Computed values

Compound & Symmetry & Theory & Calculated minimum direct band gap [eV] \\
\hline
trigonal MgNpTiO$_6$ & P$\bar{3}$1c & r²SCAN & 1.89 \\